DFT results

Task: estimate the DFT (r2SCAN) result for tetragonal Ti3Au2Pb (space group P4/mmm).
Answer: unit cell volume (Z = 1) 111.9 Å³ and volume per atom 18.65 Å³

Task: estimate the LAK result for M'-YTaO4 (space group P2/c).
Answer: unit cell volume (12 atoms) 150.8 Å³

Q: What does PET-MAD-S 1.6 (machine-learned potential) give for post-perovskite CaPtO3?
A: The unit cell volume (Z = 4) is 229.1 Å³.

Task: estimate the optB88-vdW result for tetragonal TiGe2 (space group I4/mmm).
Answer: unit cell volume 102.8 Å³, number of formula units Z 2 and volume per atom 17.14 Å³